First-principles data

crystal; space group; theory; result
AlGaMo; #63; DFT-r2SCAN; "conventional cell volume 181.0 Å³; number of atoms in the cell 12"
K2LiPaTe4; P2/m; r2SCAN+rVV10; "unit-cell volume 273.8 Å³; number of atoms in the cell 8; volume per atom 34.23 Å³"
RhTcGeAs; #31; DFT-r2SCAN; "cell volume 122.1 Å³; number of formula units Z 2"
CoBe5; #216; TPSS; "unit-cell volume 191.8 Å³; number of atoms in the cell 24"